PBEsol predicts that trigonal Ti$_{5}$W$_{4}$ (P$\bar{3}$m1) has a cell volume V of 141.9 Å³, a number of atoms in the cell of 9 and a volume per atom of 15.76 Å³.
PBEsol gives rhombohedral NaLiNb$_{2}$S$_{6}$ (R32) a unit-cell volume (hexagonal axes, 30 atoms) of 595.3 Å³.
SevenNet-0 (machine-learned potential) predicts that CaNi (P63/mmc) has a cell volume of 88.33 Å³, a number of formula units Z of 2 and a volume per atom of 22.08 Å³.
PBE predicts that rock-salt lead selenide has a unit cell volume of 245.1 Å³ and a number of formula units Z of 4.
PBEsol predicts that hexagonal iron diboride (P6/mmm) has a unit-cell volume (Z = 1) of 21.17 Å³ and a volume per atom of 7.056 Å³.
r²SCAN+D3(BJ) predicts that WMo3S8 (Pmm2) has a unit cell volume of 214.6 Å³ and a number of formula units Z of 1.
MACE-MPA-0 (machine-learned potential) gives orthorhombic PtCu$_{5}$Al$_{6}$ (Cmmm) (remark: doubtful: it relaxed to a cell whose proportions differ from the given one's by over 8%) a unit cell volume (Z = 2) of 323.6 Å³.
HSE06 predicts that orthorhombic In$_{4}$N$_{2}$AsSb (Pmm2) has a conventional cell volume (Z = 1) of 179.3 Å³.
PBEsol gives zincblende magnesium telluride (remark: doubtful) a unit cell volume (8 atoms) of 266.6 Å³ and a volume per atom of 33.33 Å³.
PET-OMAD-S (machine-learned potential) predicts that Ti3HfCN3 (R3m) has a conventional cell volume (hexagonal axes, Z = 3) of 240.0 Å³.
PBE gives monoclinic Al$_{4}$PSb$_{2}$As (Cm) a cell volume of 414.4 Å³, a number of formula units Z of 2 and a volume per atom of 25.90 Å³.
r2SCAN predicts that NaCu2O3 (Pmmn) has a unit cell volume (12 atoms) of 143.0 Å³ and a volume per atom of 11.92 Å³.
PBEsol gives Cd3HgS4 (P-43m) a volume of the conventional unit cell of 199.9 Å³ and a number of formula units Z of 1.
HSE06 gives MgZnLa2In2 (Immm) a unit cell volume of 334.8 Å³, a number of atoms in the cell of 12 and a volume per atom of 27.90 Å³.
r2SCAN gives antifluorite Be$_{2}$Si a volume of the conventional unit cell (12 atoms) of 147.4 Å³ and a volume per atom of 12.29 Å³.
PBEsol predicts that Ca2Y6Ga3Si (I4mm) has a unit-cell volume of 631.3 Å³, a number of formula units Z of 2 and a volume per atom of 26.31 Å³.
HSE06 predicts that orthorhombic BaPbAl$_{4}$Se$_{4}$Te$_{4}$ (C222) has a cell volume (Z = 2) of 876.5 Å³.
SevenNet-0 (machine-learned potential) gives VPd2Au (Cmcm) (remark: not the ground state) a unit cell volume (16 atoms) of 249.5 Å³.
PET-MAD-S 1.6 (machine-learned potential) predicts that HgBe4STe4 (R3m) has a unit cell volume (hexagonal axes, 30 atoms) of 693.7 Å³.
r²SCAN+rVV10 gives orthorhombic antiperovskite Sr$_{3}$SiO a cell volume V (Z = 4) of 506.6 Å³.
HSE06 gives tetragonal Ag$_{2}$CdSnTe$_{4}$ (I$\bar{4}$) a cell volume V (Z = 2) of 547.4 Å³.
PBEsol predicts that BaMgPH (P3m1) has a unit cell volume of 80.66 Å³ and a number of formula units Z of 1.
r2SCAN gives tetragonal BaCdO$_{2}$ (I$\bar{4}$2d) a unit cell volume of 293.8 Å³ and a number of atoms in the cell of 16.
r2SCAN gives orthorhombic TbAgIn$_{2}$ (Cmcm) a unit cell volume (16 atoms) of 370.4 Å³.
PBEsol gives Ga7P2As4Sb (R3m) a unit-cell volume (hexagonal axes, Z = 3) of 953.9 Å³.
r²SCAN+D3(BJ)+SOC gives orthorhombic BaHgSe$_{2}$ (Amm2) a volume of the conventional unit cell of 497.3 Å³ and a number of atoms in the cell of 16.
r2SCAN gives rhombohedral SnCu (R$\bar{3}$m) a unit cell volume (hexagonal axes) of 111.9 Å³ and a number of atoms in the cell of 6.
r2SCAN predicts that orthorhombic EuY$_{2}$O$_{4}$ (Cmcm) has a volume of the conventional unit cell of 409.9 Å³ and a number of atoms in the cell of 28.
SevenNet-0 (machine-learned potential) gives monoclinic Zr$_{2}$S$_{3}$ (C2/m) a unit cell volume of 413.0 Å³ and a number of atoms in the cell of 20.
rigid-ion Morse (force field) gives SrZnO2 (R-3m) (remark: doubtful: it relaxed to a cell whose proportions differ from the given one's by over 8%) a cell volume (hexagonal axes, 12 atoms) of 235.9 Å³ and a volume per atom of 19.66 Å³.
r2SCAN predicts that PtZn (Pmmn) has a volume of the conventional unit cell of 58.08 Å³ and a number of formula units Z of 2.
PET-MAD-S 1.6 (machine-learned potential) predicts that rhombohedral CaPtH2 (R-3m, #166) has a conventional cell volume (hexagonal axes, 12 atoms) of 168.8 Å³.